DFT results

Within r²SCAN+U, Co2Cs3F8Tl (P-3m1, #164) is found to have an energy above the convex hull of 86 meV per atom, a crystallographic density D_x of 4.73 g/cm3 and a spin-orbit-corrected formation energy per atom of -2.490 eV per atom.

F8RbSn2V (P-1, #2) was studied in r²SCAN+U+rVV10, where its energy above the convex hull equals 21 meV per atom, its crystallographic density D_x equals 4.49 g/cm3 and its spin-orbit-corrected formation energy per atom equals -2.797 eV per atom.

AuSe3SrY (Cmcm, #63) was studied in r²SCAN+rVV10, where its energy above the convex hull equals 50 meV per atom, its cohesive energy per atom equals 4.73 eV per atom, its crystallographic density D_x equals 6.75 g/cm3 and its spin-orbit-corrected formation energy per atom equals -1.691 eV per atom.

BaCo4LuO7 (Pna21, #33) was studied in r²SCAN+U, where its energy above the convex hull equals 0.0 meV per atom and its crystallographic density D_x equals 6.31 g/cm3.